Na2BiCuCl6 in R3 by DFT (r2SCAN) -> maximum longitudinal piezoelectric modulus e_max 0.20 C/m², largest longitudinal piezoelectric strain constant d33* 16.5 pC/N, maximum longitudinal piezoelectric voltage coefficient 274.4 mV m/N, maximum shear piezoelectric coefficient over all crystal orientations 19.5 pC/N, hydrostatic piezoelectric coefficient dh 5.7 pC/N, maximum longitudinal thickness-mode coupling k_t² 3.5 %